La2CsGeCl2 (No. 164) by r2SCAN+rVV10, from the Fermi surface => mean plasma frequency 2.73 eV
CaLiGe2 (No. 62) by r2SCAN, from the Fermi surface => mean plasma frequency 2.78 eV
Lu2CBi (P63/mmc) by r2SCAN+rVV10, from the Fermi surface => mean plasma frequency 4.46 eV
ScTaCN (P4/nmm) by r2SCAN+rVV10, from the Fermi surface => mean plasma frequency 4.93 eV